When Ca2Ir3Si in R-3m, no. 166 is calculated with PBEsol, the DOS within ~0.2 eV of E_F is 0.636 states/eV per atom, the Voigt–Reuss–Hill shear modulus is 65.55 GPa, the polycrystalline Young's modulus (Hill) is 173.3 GPa, the C11 is 283.1 GPa, the C12 is 119.9 GPa and the C13 is 101.7 GPa. We ran r2SCAN on PtAuTeO6 in C2/c, no. 15 and found that its energy above hull (E_hull) is 57 meV per atom, its E_coh is 3.75 eV per atom, its ρ_calc is 8.90 g/cc and its formation energy with SOC is -0.595 eV per atom. We ran r2SCAN+rVV10 on the (0001) surface of Bi5Ga3Cl12 in R-3c, no. 167 (terminated by Bi over 3 Cl) and found that its vertical relaxation of surface bismuth (negative towards the centre of the slab) is -0.21 Å. When SrNiZn2Ga in Imm2, no. 44 is calculated with r2SCAN, the absorptive part of the interband relative permittivity at 3 eV is 11 and the absorptive part of the interband relative permittivity at 5 eV is 5.3. When C10H20O3S2 in P-1, no. 2 is calculated with r2SCAN+rVV10, the hole mass 28° off [10−1] is 2.5 mₑ, the hole mass 10° off [101] is 3.5 mₑ and the hole effective mass at 4° from the normal to the ac plane is 48 mₑ. We ran r2SCAN on Hf2NiGe in P21/m, no. 11 and found that its magnetic moment per atom is 0.0 μB per atom. We ran HSE06 + spin-orbit coupling on n-type carriers in LiP (lithium monophosphide) in P21/c, no. 14 and found that its S at carrier concentration 1e+18 cm⁻³ and T = 300 K is -430 μV K⁻¹, its S at carrier concentration 1e+19 cm⁻³ and T = 300 K is -239 μV K⁻¹, its S at carrier concentration 1e+20 cm⁻³ and T = 300 K is -92 μV K⁻¹ and its S at carrier concentration 1e+21 cm⁻³ and T = 300 K is -50 μV K⁻¹. When an O_i center in Sr6ZrO8 in Fm-3m, no. 225 is calculated with r2SCAN with HSE06 band edges, the ZPL position for hole capture by a center of charge -1 is 2.96 eV and the lattice relaxation energy for hole capture by the -1 charge state is 2.51 eV. We ran r2SCAN+rVV10 on Ba2ZnGaN in P21/m, no. 11 and found that its atomic volume is 27 Å^3/atom. We ran PBEsol on Hg5SSe2Te2 in R3m, no. 160 and found that its lowest optical-branch frequency at the BZ center (negative for an imaginary mode) is 14.79 cm-1. When the (31-1) surface of Ba2Cu2HfSe5 in C2/m, no. 12 (terminated by Cu over Ba) is calculated with r2SCAN+rVV10, the isotropic surface stress f (tensile positive) is 0.5 N/m. When C12H10CdN2O4 in I4122 is calculated with r2SCAN and r2SCAN+rVV10, the electronic contribution to the dielectric constant is 2.86, the refraction index is 1.69, the double refraction is 0.249, the optical reflectivity at photon energies below E_g is 0.066, the α_e is 27.1 Å³ per formula unit and the highest polar longitudinal optical phonon frequency is 3178 cm-1. When Nd2MgSnO6 in P21/c, no. 14 is calculated with HSE06 (remark: 4f levels left out), the calculated band gap is 5.9 eV. We ran HSEsol on Na2In2GeSe6 in Cc, no. 9 and found that its E_form is -0.8 eV per atom. When AgHfO(PO4) in C2/c, no. 15 is calculated with HSE06, the calculated lowest direct bandgap is 4.62 eV, the calculated band gap in the presence of spin-orbit coupling is 4.57 eV and the calculated smallest direct gap including spin–orbit coupling (SOC) is 4.57 eV. We ran r2SCAN + spin-orbit coupling on electrons in Rb4Mg3H10 in Cmce and found that its maximum PF/τ at 300 K is 9.5 ×10¹⁰ W/(m K² s), its maximum PF/τ at 600 K is 25 ×10¹⁰ W/(m K² s) and its maximum PF/τ at 900 K is 37 ×10¹⁰ W/(m K² s). We ran r2SCAN+rVV10 on the (110) surface of In4AsP3 in P-43m (ending in In2P2 over In2AsP and, on the other side, ending in In2AsP over In2P2) and found that its avg. surface energy γ_s is 0.80 J/m^2 and its average tensile surface stress (τ_11 + τ_22)/2 is 0.5 N/m. We ran r2SCAN on InPS4 in I-4, no. 82 (absolute temperature 300 K) and found that its κ_L is 3.9 W m⁻¹ K⁻¹, its phonon thermal conductivity of the isotopically pure crystal is 3.9 W m⁻¹ K⁻¹, its lattice thermal conductivity at a crystallite size of 100 nm is 2.4 W m⁻¹ K⁻¹, its lattice thermal diffusivity is 2.7 mm²/s, its volumetric heat capacity at constant volume is 1.42 MJ/(m³ K) and its heat-capacity-weighted anharmonic phonon linewidth as a percentage of frequency is 1.3. We ran r2SCAN with HSE06 band edges on a V_Ca center in CaMg2As2 in P-3m1, no. 164 (in the growth limit that most favours this defect) and found that its midgap formation energy is 0.81 eV. When Ti2Se3S in Pm is calculated with r2SCAN+rVV10, the 3d-projected local density of states at the Fermi level per eV per titanium atom is 0.25, the 4p-projected local density of states at the Fermi level per eV per selenium atom is 0.062 and the 3p-projected local density of states at the Fermi level per eV per sulfur atom is 0.047. We ran r2SCAN+rVV10 on YInBr4 in C2/m and found that its calculated band gap is 2.3 eV. We ran r2SCAN on Ti4Al2CO in Pmma, no. 51 and found that its atomic volume is 13 Å^3/atom. When the (11-20) surface of AuSnAs in P3m1 (5.9 Å film) is calculated with r2SCAN, the average nearest-neighbor distance ⟨d_NN⟩ is 2.585 Å, the distance between the top and bottom atomic planes of the slab is 4.791 Å and the shortest interatomic contact is 2.490 Å. When the (100) surface of BiCuSF2 in Cmcm, no. 63 (terminated by BiCuSF2 over BiCuSF2, from the bulk band edges) is calculated with r2SCAN, the surface IP is 5.7 eV.